Computed values

Calculations on LaSc5Ru4 (P4/mmm) with DFT (r2SCAN) yield a λ at the reflectance dip of 430 nm and a reflectance R(λ_dip) of 41 %.

Calculations on Ca2InBiAs (P21/m) with r2SCAN+rVV10 yield a λ at the reflectance dip of 470 nm and a reflectance R(λ_dip) of 38 %.